Task: estimate the r2SCAN result for LiNbO3 [R3m].
Answer: me* 1.20 m₀

Q: What does PBEsol give for Ba₂BrCINP [#8] ((1,1) superlattice)?
A: The me* is 1.12 m₀.

Q: What does r2SCAN give for AsLi₂S₄Tl [#121]?
A: The me* is 1.00 m₀.

Task: estimate the LAK result for Mg2ScSbO6 [R3].
Answer: me* 0.50 m₀

Task: estimate the r2SCAN result for neodymium osmium oxide (Nd₂OsO₅) [#87].
Answer: me* 0.95 m₀

Q: What does r2SCAN give for CeCuOSe [#129]?
A: The me* is 1.20 m₀.

Task: estimate the rev-vdW-DF2 result for tungsten molybdenum selenide (WMo₂Se₆) [#187].
Answer: me* 0.57 m₀

Task: estimate the r²SCAN+rVV10 result for indium gallium fluoride (In₂GaF₅) [#15].
Answer: me* 0.57 m₀

Q: What does HSE06 give for Cd₃Mg₃Se₄Te₂ [#156]?
A: The me* is 0.16 m₀.

Task: estimate the r²SCAN+U result for rutile F₂Mn.
Answer: me* 0.53 m₀

Q: What does r2SCAN give for CaScGa [Pnma]?
A: The me* is 0.35 m₀.

Q: What does PBEsol give for CdClCs₂I₃ [#71]?
A: The me* is 0.44 m₀.